{"compound": "As1 Mg1 Sc1 Y2", "space_group": "P4/mmm", "method": "HISS", "lowest zone-center optical phonon frequency (negative if imaginary) [cm-1]": 73.99}
{"compound": "S2 Zr1", "space_group": "C2/m", "method": "r2SCAN", "lowest zone-center optical phonon frequency (negative if imaginary) [cm-1]": 70.91, "Tr(κ_L)/3 at room temperature [W/(m K)]": 3.399, "average lattice thermal conductivity of the isotopically pure crystal at room temperature [W/(m K)]": 3.420, "measured": "S2 Zr1 (P-3m1): thermal conductivity = 2.22 W/(m K)"}
{"compound": "Co1 Ni1 O2", "space_group": "R-3m", "system": "fixed PtCoO2 cell", "method": "PBEsol", "lowest zone-center optical phonon frequency (negative if imaginary) [cm-1]": 172.8}
{"compound": "YAl2B2N5", "space_group": "Imm2", "method": "HSE06", "lowest zone-center optical phonon frequency (negative if imaginary) [cm-1]": -46.66}
{"compound": "Ag1 Ba1 Bi1 Sr1", "space_group": "F-43m", "system": "(111) plane strained biaxially by +3%", "method": "PBEsol", "lowest zone-center optical phonon frequency (negative if imaginary) [cm-1]": 41.25}
{"compound": "RbYSTe", "space_group": "R3m", "system": "on the lattice of CsYSTe", "method": "PET-MAD-S 1.6 (machine-learned potential)", "lowest zone-center optical phonon frequency (negative if imaginary) [cm-1]": 59.26}
{"compound": "S2 Sc3", "space_group": "R-3m", "method": "HSE12", "lowest zone-center optical phonon frequency (negative if imaginary) [cm-1]": 145.5}
{"compound": "Al1 C1 W2", "space_group": "P6_3/mmc", "system": "(10-10) plane strained biaxially by -0.75%", "method": "r2SCAN", "lowest zone-center optical phonon frequency (negative if imaginary) [cm-1]": 57.40}
{"compound": "O5 Ta2", "space_group": "Cmmm", "system": "(010) plane strained biaxially by +2.4%", "method": "r2SCAN+D3(BJ)-ATM", "lowest zone-center optical phonon frequency (negative if imaginary) [cm-1]": -237.4, "mean electronic dielectric constant ε_∞": 5.047, "orientationally averaged refractive index in the long-wavelength limit": 2.247, "measured": "unstrained O5 Ta2 (phase not stated): electronic permittivity = 4.84 (refractive index squared), refractive index = 2.28 (at 400 nm)"}
{"compound": "Au2In2Sn", "space_group": "P3m1", "method": "PET-OMAD-S (machine-learned potential)", "lowest zone-center optical phonon frequency (negative if imaginary) [cm-1]": 60.73}
{"compound": "C10H4F3NO2S", "space_group": "P21/c", "system": "at 2 GPa", "method": "r2SCAN+D3(BJ)", "lowest zone-center optical phonon frequency (negative if imaginary) [cm-1]": 20.44}
{"compound": "Fe1 O3 Sc1", "space_group": "Amm2", "method": "PBEsol", "remark": "not the ground state", "lowest zone-center optical phonon frequency (negative if imaginary) [cm-1]": 173.0}
{"compound": "Cs1 Mg2 P2 Rb1", "space_group": "P4mm", "method": "PET-OMAD-S (machine-learned potential)", "lowest zone-center optical phonon frequency (negative if imaginary) [cm-1]": 65.00}
{"compound": "B3 Mo1", "space_group": "R-3m", "system": "(0001) in-plane biaxial strain of +2.4%, no out-of-plane cell relaxation", "method": "HSE12s", "lowest zone-center optical phonon frequency (negative if imaginary) [cm-1]": 248.8}
{"compound": "Al2 N3 Sc1", "space_group": "I-4m2", "system": "-1.5% [100] uniaxial strain", "method": "r2SCAN", "lowest zone-center optical phonon frequency (negative if imaginary) [cm-1]": 207.1, "Tr(κ_L)/3 at room temperature [W/(m K)]": 99.38, "lattice thermal conductivity perpendicular to the c axis at room temperature [W/(m K)]": 123.8, "average lattice thermal conductivity of the isotopically pure crystal at room temperature [W/(m K)]": 99.46}
{"compound": "Br4 F1 Li5", "space_group": "R-3m", "method": "PET-MAD-S 1.6 (machine-learned potential)", "lowest zone-center optical phonon frequency (negative if imaginary) [cm-1]": -185.7}